1. Zn2HfO4 (space group C2/m): MACE-MPA-0 (machine-learned potential) unit cell volume (Z = 2) 184.5 Å³
2. Cu4Ge2Se5S (space group P1): PBEsol unit cell volume 246.9 Å³, number of formula units Z 1
3. Cl5 Mn1 Mo1 (space group #15): PBEsol unit cell volume (28 atoms) 718.0 Å³, volume per atom 25.64 Å³
4. Au1 Ni1 Sn6 (space group #148): r²SCAN unit cell volume (hexagonal axes, 24 atoms) 575.7 Å³, volume per atom 23.99 Å³